Computed values

According to r²SCAN+rVV10 shifted to the HSE06 gap, orthorhombic LuScS2Cl2 (space group Pmm2) has a n_∞ of 2.17, a clamped-ion dielectric permittivity ε(∞) of 4.72, an index of refraction at 589 nm of 2.27, a birefringence in the long-wavelength limit of 0.212, a Δn at 589 nm of 0.280 and an Abbe value of 15. At the r²SCAN+rVV10 shifted to the HSE06 gap level, orthorhombic Rb2AgMgCl5 (space group Cmc21) shows a n_∞ of 1.68, a clamped-ion dielectric permittivity ε(∞) of 2.84, an index of refraction at 589 nm of 1.71, a birefringence in the long-wavelength limit of 0.011, a Δn at 589 nm of 0.012 and an Abbe value of 45. According to r²SCAN shifted to the HSE06 gap, pseudolyonsite (copper(II) orthovanadate) has a n_∞ of 2.20, a clamped-ion dielectric permittivity ε(∞) of 4.85, an index of refraction at 589 nm of 2.29, a birefringence in the long-wavelength limit of 0.160, a Δn at 589 nm of 0.176 and an Abbe value of 17. According to r²SCAN+rVV10 shifted to the HSE06 gap, InTeS (space group P21/c) has a n_∞ of 3.27, a clamped-ion dielectric permittivity ε(∞) of 10.7, an index of refraction at 589 nm of 4.51, a birefringence in the long-wavelength limit of 0.458, a Δn at 589 nm of 1.834 and a direct optical absorption onset E_onset at 1 μm⁻¹ of 1.09 eV.